DFT results

Formula & Symmetry & Case & Functional & Longest distance from K to its first shell of neighbours [Å] & Strain normal to the (001) plane [%] \\
\hline
monoclinic K$_4$H$_2$ClBr & P2/m & +1.5% biaxial strain in the (001) plane & hybrid DFT (HSE06) & 3.230 & -1.063 \\